GdYO2F2 [C2/m] | DFT-LDA (remark: another spin order may be lower) | total spin moment 7.00 μB/formula unit